Calculated properties

CsCl-type ScIr, (111) surface plane; DFT (r2SCAN); E_surf: 2.32 J/m2
tetragonal Sr3Ga2O6 (I4/mmm), holes; HSE06 + SOC; absolute Seebeck coefficient S(T = 300 K) at doping level N = 1e+18 cm⁻³: 555 μV K⁻¹; absolute Seebeck coefficient S(T = 300 K) at doping level N = 1e+19 cm⁻³: 357 μV K⁻¹; absolute Seebeck coefficient S(T = 300 K) at doping level N = 1e+20 cm⁻³: 166 μV K⁻¹; absolute Seebeck coefficient S(T = 300 K) at doping level N = 1e+21 cm⁻³: 65 μV K⁻¹
orthorhombic PuPt (Cmcm); DFT (r2SCAN); ΔHf: -1.14 eV per atom
monoclinic K3CeSn2Se6 (C2/m); r2SCAN+rVV10; interband ε2 at 0.5 eV: 1.6; interband ε2 at 0.75 eV: 9.8; interband ε2 at 1 eV: 8.1; interband ε2 at 1.25 eV: 1.5; interband ε2 at 1.5 eV: 1.1; interband ε2 at 2 eV: 2.6
rhombohedral K2Nd2IrO7 (R-3c); DFT (r2SCAN); effective mass of holes in the a–b plane: 10 m0; hole effective mass along [001]: 20 m0
Sc3BiP2 (P63/mmc); DFT (r2SCAN); bulk modulus K: 88 GPa
cubic GaP(110)/hexagonal AlN(11-20) heterojunction; r2SCAN+rVV10 with HSE06 band edges; valence band offset of the film with respect to the substrate: 2.16 eV; conduction band offset of the film with respect to the substrate: -1.27 eV
orthorhombic Fr5NbS4Cl2 (Amm2); r2SCAN+rVV10; convex hull distance ΔE_hull: 74 meV/atom; mass density: 4.71 g cm⁻³; SOC-corrected formation energy: -1.662 eV per atom
CdS (R3m), (01-12) surface, ending in half a plane of S over Cd and Cd, from the bulk band edges; hybrid DFT (HSE06); surface electron affinity: 4.77 eV [measured: CdS (P63mc): surface electron affinity 4.5 eV (n-type)]
rhombohedral AgZn6Ga (R-3); DFT (r2SCAN); Vzz at the Ag nucleus: 5.39 ×10²¹ V/m²; quadrupole asymmetry parameter for silver: 0.01; Vzz at the Zn nucleus: -3.16 ×10²¹ V/m²; quadrupole asymmetry parameter for zinc: 0.92; magnitude of CQ(Zn): 9.33 MHz; highest NQR transition frequency for Zn: 2.50 MHz
hexagonal MoRu7 (P-6m2), at a temperature of 600 K; DFT (r2SCAN); median free path of the heat carriers: 17 nm; κ-weighted median phonon speed: 2.6 km s⁻¹; median relaxation time of heat-carrying phonons: 7.3 ps
rhombohedral CuRhO2(10-14)/rhombohedral In5Cl9(10-11); r2SCAN+rVV10; minimum interfacial distance: 2.00 angstrom
trigonal Na2TiCl6 (P-3m1); r2SCAN+rVV10; shear modulus of elasticity: 12 GPa; Young modulus: 31 GPa
monoclinic AsN (Cm); r2SCAN+rVV10; bulk modulus K: 16 GPa
Na2Ca(SO4)2 (C2/c); DFT (r2SCAN); 3p-projected electron count per S site in the occupied bands: 1.2; occupied S 3p band center relative to the valence band maximum: -5.82 eV; 2p-projected electron count per O site in the occupied bands: 5.0; occupied O 2p band center relative to the valence band maximum: -2.53 eV
monoclinic RbCaPSe4 (P21/m); r2SCAN+rVV10; average partial charge on rubidium by Bader partitioning: 0.83 e; average partial charge on calcium by Bader partitioning: 1.52 e; average partial charge on phosphorus by Bader partitioning: 0.54 e; average partial charge on selenium by Bader partitioning: -0.72 e